K3PbMg2Cl9 [P-3m1] / r2SCAN+rVV10 / cell volume (15 atoms) 414.3 Å³
trigonal VWP₂ [P-3m1] / GGA-PBEsol / cell volume 54.09 Å³ / number of formula units Z 1
Ga2SiSe [I-42d] / PET-OMAD-S+D3(BJ) (machine-learned potential) / cell volume 354.9 Å³ / number of formula units Z 4
Zn5HgO6 [C2/m] / LDA / cell volume 246.0 Å³ / number of atoms in the cell 24
Ge2SbScTe5 [P3m1] / rev-vdW-DF2 / cell volume (Z = 1) 262.3 Å³
monoclinic TlSeO₂F [P2₁/m] / SevenNet-0 (machine-learned potential) / cell volume (Z = 2) 223.7 Å³
TaNbC2 [P3m1] / MACE-MPA-0 (machine-learned potential) / cell volume 135.1 Å³ / number of formula units Z 3
orthorhombic ZnTiO₃ [Cmc2₁] / rigid-ion Morse (force field) (remark: doubtful: it relaxed to a cell whose proportions differ from the given one's by over 8%) / cell volume (Z = 4) 205.9 Å³ / volume per atom 10.30 Å³
monoclinic Ru₃Cu₂Al₅ [P2/m] / GGA-PBEsol / cell volume 130.7 Å³ / number of formula units Z 1 / volume per atom 13.07 Å³
monoclinic La₂Ir₂Ge [C2/c] / r²SCAN / cell volume 441.6 Å³ / number of formula units Z 4
tetragonal TaNi₂Pt [I4/mmm] / r²SCAN / cell volume 106.2 Å³ / number of formula units Z 2
NaCl-type NaI / GGA-PBEsol / cell volume (Z = 4) 261.2 Å³